First-principles data

Ca5Pd4 [C2/m] by r²SCAN => worst-axis resistivity scaling figure of merit ρ0 × λ 31.4 ×10⁻¹⁶ Ω m²
Ta2Nb4In3C3 [C2/c] by r²SCAN => worst-axis resistivity scaling figure of merit ρ0 × λ 26.2 ×10⁻¹⁶ Ω m²
Ti2NbGe [P4/mmm] by r²SCAN => worst-axis resistivity scaling figure of merit ρ0 × λ 12.9 ×10⁻¹⁶ Ω m²
CeAcSbO2 [I4mm] by r²SCAN => worst-axis resistivity scaling figure of merit ρ0 × λ 620 ×10⁻¹⁶ Ω m²
RhPt4Cu5 [P-1] by r²SCAN => worst-axis resistivity scaling figure of merit ρ0 × λ 24.2 ×10⁻¹⁶ Ω m²
MgAl3 [P6_3/mmc] by r²SCAN => worst-axis resistivity scaling figure of merit ρ0 × λ 8.55 ×10⁻¹⁶ Ω m²
Hf2V3W [R-3m] by r²SCAN => worst-axis resistivity scaling figure of merit ρ0 × λ 10.8 ×10⁻¹⁶ Ω m², current spin polarization 6 %
Ag2Au5Zn5 [C2/m] by r²SCAN => worst-axis resistivity scaling figure of merit ρ0 × λ 12.4 ×10⁻¹⁶ Ω m²